compound & space group & system & functional & remark & result & experimental value \\
\hline
BaV$_{2}$(P$_{2}$O$_{7}$)$_{2}$ & No. 15 & - & r2SCAN+U & - & Θ$_{CW}$ 1.2 K & - \\
AgIn$_{2}$SbTe$_{2}$ & No. 119 & - & HSE06 + SOC & - & σ$_{a}$/τ (undoped, 300 K) 0.0032 ×10¹⁸ per Ω m s; σ$_{a}$/τ (undoped, 600 K) 0.14 ×10¹⁸ per Ω m s; σ$_{a}$/τ (undoped, 900 K) 0.57 ×10¹⁸ per Ω m s; intrinsic c-axis conductivity per unit relaxation time (σ$_{c}$/τ) at T = 600 K 0.13 ×10¹⁸ per Ω m s; intrinsic c-axis conductivity per unit relaxation time (σ$_{c}$/τ) at T = 900 K 0.54 ×10¹⁸ per Ω m s & - \\
Y$_{3}$Zn & No. 71 & - & r2SCAN & - & Re(ε) at 633 nm 1.7; imaginary part of the dielectric function at 633 nm 16 & - \\
CsNa$_{2}$Au$_{3}$Sb$_{2}$ & No. 166 & - & OFR2 & - & absorption edge at α = 10 μm⁻¹ 1.195 eV; optical reflectance for 589 nm light 48.58 %; refractive index at 589 nm 3.645; optical constant k at λ = 589 nm 2.604; refractive index at 193 nm 1.162; optical constant k at λ = 193 nm 1.326 & - \\
Ti$_{3}$V$_{3}$Pt$_{2}$ & No. 155 & - & rev-vdW-DF2 & - & average volume per atom 14.6 Å³ per atom & - \\
PdCrO$_{2}$ delafossite & - & - & r2SCAN & - & mass density 7.08 g/cc; energy relative to competing phases -24 meV per atom; energy of cohesion 5.01 eV per atom; electronic density of states at the Fermi level N(E$_{F}$) 0.13 per eV per atom & - \\
Ag3CuIn4Te8 & P-4 & - & r2SCAN+rVV10 & - & Pugh ratio (K/G) 3.06; v$_{l}$ 3.34 km s⁻¹; transverse speed of sound 1.60 km s⁻¹; v$_{m}$ 1.80 km s⁻¹; Debye temperature 167 K; minimal lattice thermal conductivity (k$_{min}$) 0.36 W/m·K & - \\
Pa$_{2}$O$_{3}$Br$_{4}$ & No. 12 & - & r2SCAN+rVV10 & - & average volume per atom 22.8 Å³ per atom & - \\
NbSe$_{3}$ & No. 11 & - & r2SCAN+rVV10 & - & elastic modulus c$_{11}$ 56.7 GPa; elastic modulus c$_{12}$ 18.6 GPa; elastic modulus c$_{13}$ 25.8 GPa; elastic modulus c$_{22}$ 162 GPa; elastic modulus c$_{23}$ 23.1 GPa; elastic modulus c$_{33}$ 92.6 GPa & - \\
BaZnAs2 & I4/mmm & - & r2SCAN+rVV10 & - & elastic modulus c$_{11}$ 118 GPa; elastic modulus c$_{12}$ 20.8 GPa; elastic modulus c$_{13}$ 31.6 GPa; elastic modulus c$_{33}$ 96.5 GPa; elastic modulus c$_{44}$ 35.7 GPa; elastic modulus c$_{66}$ 30.5 GPa & - \\
Ca4BiTe2Br & I4/mmm & at 0.5 GPa & HSE06 & - & computed smallest direct gap 1.770 eV & - \\
MgZnO$_{2}$ & No. 26 & calculated at 600 K & r2SCAN & - & median phonon MFP for thermal transport 42 nm; median group velocity v$_{g}$ of the heat carriers 3.2 km s⁻¹; median relaxation time τ of the heat carriers 12 ps & - \\
Cr3FeIr12 & P4/mmm & - & r2SCAN & - & rigidity modulus 201 GPa; Young modulus 496 GPa; Poisson's ratio ν 0.23; mass density 18.9 g/cc; bulk modulus of elasticity 309 GPa; universal anisotropy 0.34 & - \\
melt-quenched amorphous Ga$_{0.4}$In$_{0.32}$Zn$_{0.28}$O$_{1.36}$ & - & - & r2SCAN+rVV10 & a learned potential made the glass & Cahill-Pohl minimum thermal conductivity at room temperature 0.94 W/m·K; high-temperature k$_{min}$ from the Cahill model 1.1 W/m·K; longitudinal acoustic velocity 5.12 km s⁻¹; transverse sound speed c$_{T}$ 2.61 km s⁻¹ & - \\
RhCo6Pt & P4/mmm & -3% biaxial strain in the (100) plane & PBEsol & - & computed band gap 0.00 eV & - \\
Ti$_{2}$FeNiIr$_{2}$In$_{2}$ & No. 115 & - & r2SCAN & - & Fermi-level density of states 0.49 per eV per atom & - \\
KIn2F7 & Immm & - & r2SCAN & - & E(VB) − E(VB−1) 0.00 eV & - \\
half-Heusler TaCoSn & No. 216 & point defect H$_{i}$ & r2SCAN with HSE06 band edges & - & (+1/0) thermodynamic transition level above the valence band edge 1.51 eV; (+1/0) thermodynamic transition level below the conduction band edge 0.02 eV & - \\
ZrCo$_{4}$Al & No. 216 & - & r2SCAN & - & 4d-projected electron count per Zr site in the occupied bands 3.3; Zr 4d-band center vs. E$_{F}$ (occupied states) -2.92 eV; 3d-projected electron count per Co site in the occupied bands 7.8; Co 3d-band center vs. E$_{F}$ (occupied states) -2.66 eV; 3p-projected electron count per Al site in the occupied bands 2.5; Al 3p-band center vs. E$_{F}$ (occupied states) -3.71 eV & - \\
TiCoCuZn & No. 216 & - & PBEsol & - & Debye temperature from elastic wave velocities 363.4 K & - \\
melt-quenched amorphous Si$_{0.75}$Mg$_{0.19}$Ca$_{0.06}$O$_{1.75}$ & - & - & r2SCAN+rVV10 & a learned potential made the glass & ρ 2.449 g/cc; Young modulus 68.010 GPa; mean cationic coordination number ⟨CN⟩ 4.176; avg. bond length 1.763 angstrom; E$_{form}$ -2.985 eV per atom & - \\
amorphous Hf53Zr32Ti15 oxide & - & - & r2SCAN+rVV10 & a learned potential made the glass & ρ 7.517 g/cc; Young modulus 160.289 GPa; mean cationic coordination number ⟨CN⟩ 6.475; avg. bond length 2.097 angstrom; E$_{form}$ -3.655 eV per atom & - \\
Ti2Pt2GePb & R3m & - & PBEsol & - & lowest zone-center optical phonon frequency (negative if imaginary) 72.40 cm⁻¹ & - \\
Sc$_{2}$Co$_{2}$In & No. 71 & - & r2SCAN & - & maximum spin moment within an atomic sphere 1.04 μ_B & - \\
θ-Al$_{2}$O$_{3}$ & - & nearest-neighbor H$_{i}$–F$_{O}$ pair & r2SCAN & - & E$_{b}$ ((F$_{O}$-H$_{i}$)$^{••}$ formed from F$_{O}^{•}$ + H$_{i}^{•}$, positive means attraction) -0.48 eV; E$_{b}$ ((F$_{O}$-H$_{i}$)$^{×}$ formed from F$_{O}^{•}$ + H$_{i}$′, positive means attraction) 0.96 eV; E$_{b}$ ((F$_{O}$-H$_{i}$)′′ formed from F$_{O}$′ + H$_{i}$′, positive means attraction) 0.05 eV & - \\
YInSe$_{2}$ & No. 160 & - & r2SCAN+rVV10+SOC & - & average volume per atom 28.2 Å³ per atom & - \\
LiAuF$_{4}$ & No. 15 & - & r2SCAN & - & quadrupole asymmetry parameter for lithium 0.94; magnitude of C$_{Q}$(Li) 0.039 MHz; highest Li NQR frequency 0.022 MHz & - \\
V$_{8}$Ge & No. 139 & - & PBEsol & - & density of states within about 0.2 eV of the Fermi energy 1.284 states/eV per atom; G$_{H}$ 35.32 GPa; isotropic Young's modulus in the Voigt–Reuss–Hill (VRH) scheme 99.89 GPa; C$_{11}$ 218.9 GPa; C$_{12}$ 199.3 GPa; C$_{13}$ 158.6 GPa & - \\
F$\bar{4}$3m GaAs(111)B/P$\bar{3}$m1 CaZn$_{2}$P$_{2}$(0001) junction & - & - & r2SCAN+rVV10 with HSE06 band edges & - & barrier height for holes going from GaAs to CaZn$_{2}$P$_{2}$ -0.218 eV; barrier height for electrons going from CaZn$_{2}$P$_{2}$ to GaAs -0.409 eV & - \\
Y$_{3}$SbSe$_{2}$ & No. 164 & - & r2SCAN+rVV10 & - & average volume of yttrium atoms by Bader partitioning 16.4 Å^3; average volume of antimony atoms by Bader partitioning 39.5 Å^3; average volume of selenium atoms by Bader partitioning 32.3 Å^3 & - \\
CaZrFe$_{4}$Si$_{4}$ & No. 123 & - & r2SCAN & - & formation enthalpy -0.44 eV per atom & - \\
Ni & Fm-3m & (111) surface, 6.0 Å film & CHGNet 0.3.0 (machine-learned potential) & - & surface energy per unit area 1.77 J/m2 & Ni (Fm-3m): mean surface energy 1.73 J/m² \\